Computed values

Within DFT-r2SCAN, Ag2AuZn [#123] is found to have a number of 4d electrons per silver atom in filled states of 9.9, a mean energy of the filled silver 4d states measured from the Fermi level of -5.05 eV, a number of 5d electrons per gold atom in filled states of 9.8, a mean energy of the filled gold 5d states measured from the Fermi level of -4.76 eV, a number of 3d electrons per zinc atom in filled states of 10 and a mean energy of the filled zinc 3d states measured from the Fermi level of -7.76 eV. magnesium carbodiimide [#194] was studied in derived from the RPA on the volume (on r2SCAN's orbitals), where its density (RPA) equals 2.46 g/cc. Al3Ca on a-Al2O3 was studied in DFT-r2SCAN (remark: a learned potential made the glass; this method failed a lab check: effective work function on HfO₂), where its Φ_m,eff equals 3.40 eV. Within DFT-r2SCAN, La2Au5Si3 [#72] is found to have an interband contribution to ε_2 at 0.5 eV of 88, an interband contribution to ε_2 at 0.75 eV of 45, an interband contribution to ε_2 at 1 eV of 30, an interband contribution to ε_2 at 1.25 eV of 20, an interband contribution to ε_2 at 1.5 eV of 17 and an interband contribution to ε_2 at 2 eV of 15. stannic pyrophosphate [#14] (temp. 600 K) was studied in DFT-r2SCAN, where its cutoff frequency for 50% of the phonon heat transport equals 77 cm^-1 and its cutoff frequency for 90% of the phonon heat transport equals 478 cm^-1. CuGaTeS [#24] was studied in DFT-r2SCAN, where its conduction-band Fröhlich electron–phonon coupling constant equals 0.152, its binding energy of the electron polaron equals 5.0 meV, its electron effective mass including polaronic renormalisation equals 0.13 m_0, its α_h equals 0.277, its hole polaron binding energy equals 9.0 meV and its mean longitudinal optical phonon energy equals 33 meV. Within DFT-r2SCAN, CaAgW2O8 [P-1] is found to have an elastic modulus c44 of 25.5 GPa, an elastic modulus c55 of 69.1 GPa, an elastic modulus c66 of 51.6 GPa, an elastic modulus c14 of 6.2 GPa, an elastic modulus c15 of 6.6 GPa and an elastic modulus c16 of -8.8 GPa. Ag2SiTe3 [#44] (uniaxially strained by +0.75% along [100]) was studied in PET-MAD-S 1.6 (machine-learned potential), where its volume per atom equals 30.6 A^3/atom. Within DFT-PBEsol, CdTaNbO6 [#8] is found to have a directional harmonic mean hole mass ⟨1/m_h*⟩⁻¹ of 1.149 m_0, a G_H of 47.94 GPa, a modulus of elasticity (Hill average) of 126.2 GPa, a highest zone-center phonon frequency of the computed cell of 833.6 cm^-1, an energy of mixing ΔE_mix (reference states: CdTa2O6 and CdNb2O6, both in space group C2/m) of -0.302 meV per atom and a Poisson's ratio (Voigt–Reuss–Hill average) of 0.316. La2Rh [#166] was studied in PET-MAD-S 1.6 (machine-learned potential), where its frequency of the lowest Γ-point optical mode (negative values denote imaginary frequencies) equals 71.92 cm^-1. BaAg2SiTe2Se2 [C2] was studied in HSE06 + spin-orbit coupling, where its n_i(600 K) equals 2.2e+15 cm⁻³ and its n_i(900 K) equals 8.6e+16 cm⁻³. C2H4CdCl2N4 [P21/c] was studied in r2SCAN+rVV10, where its electron density-of-states effective mass equals 5.3 m_0, its N_C (300 K) equals 3e+20 cm⁻³, its energy separation between the two lowest conduction bands equals 0.00 eV, its effective mass of a hole (m*_h) equals 8.9 m_0, its density of states effective mass of holes equals 12 m_0 and its effective density of states in the valence band at room temperature equals 1e+21 cm⁻³.